compound	symmetry	system	functional	result
ScRhGe	Pnma	(010) surface, 8.2 Å film	r2SCAN meta-GGA	mean distance to the nearest neighbour 2.508 Å; distance between the film's outermost nuclei 6.710 Å; shortest distance between two atoms 2.395 Å
rock-salt zinc selenide	-	hole transport	HSE06 with spin–orbit coupling	Seebeck coefficient at 600 K (doping 1e+18 per cm³) 48 μV/K; Seebeck coefficient at 600 K (doping 1e+19 per cm³) 50 μV/K; Seebeck coefficient at 600 K (doping 1e+20 per cm³) 66 μV/K; Seebeck coefficient at 600 K (doping 1e+21 per cm³) 114 μV/K